Computed values

PBEsol run on trigonal PbGe2Te3 (space group P-3m1) finished: volume of the conventional unit cell (Z = 1) = 169.7 Å³
PET-OMAD-S (machine-learned potential) run on InBSb2 (space group R3m) finished: volume of the conventional unit cell (hexagonal axes) = 301.8 Å³, number of atoms in the cell = 12
PBEsol run on tetragonal HfTiIr4Zn2 (space group I4mm) finished: volume of the conventional unit cell = 467.1 Å³, number of atoms in the cell = 32
r2SCAN run on monoclinic TiIrAu (space group C2/m) finished: volume of the conventional unit cell = 190.0 Å³, number of atoms in the cell = 12
r²SCAN+rVV10 run on rhombohedral PN5S3F2 (space group R3m) finished: volume of the conventional unit cell (hexagonal axes) = 1534 Å³, number of atoms in the cell = 99, volume per atom = 15.50 Å³
r2SCAN run on rhombohedral Th3SiPON (space group R3m) finished: volume of the conventional unit cell (hexagonal axes, Z = 3) = 457.6 Å³
r2SCAN run on NbAl15C8 (space group P3m1) finished: volume of the conventional unit cell = 317.3 Å³, number of formula units Z = 1, volume per atom = 13.22 Å³
PBE run on tetragonal Na2ClF (space group P4/mmm) finished: volume of the conventional unit cell (Z = 1) = 74.86 Å³
GFN1-xTB (tight binding) run on monoclinic Ti3SiO8 (space group C2/m) finished: volume of the conventional unit cell (24 atoms) = 214.0 Å³
PBEsol run on monoclinic Cd2Mg4S2Te3Se (space group Cm) finished: volume of the conventional unit cell (Z = 2) = 688.9 Å³, volume per atom = 28.70 Å³
HSE06 run on VNi5 (space group P-62m) finished: volume of the conventional unit cell = 63.90 Å³, number of formula units Z = 1
r2SCAN run on monoclinic La4Ru3C5 (space group C2/m) finished: volume of the conventional unit cell = 435.8 Å³, number of atoms in the cell = 24
PBE run on trigonal In5GaAs6 (space group P3m1) finished: volume of the conventional unit cell = 344.0 Å³, number of atoms in the cell = 12, volume per atom = 28.66 Å³
PET-OMat-S (machine-learned potential) run on orthorhombic NbTi3Si2Ge2 (space group Pmmm) finished: volume of the conventional unit cell (8 atoms) = 126.4 Å³
vdW-DF-C09 run on orthorhombic Sr2Ca2S3O (space group Imm2) finished: volume of the conventional unit cell (16 atoms) = 362.4 Å³
r2SCAN run on hexagonal LuCuO2 (space group P63/mmc) finished: volume of the conventional unit cell = 115.8 Å³, number of atoms in the cell = 8, volume per atom = 14.47 Å³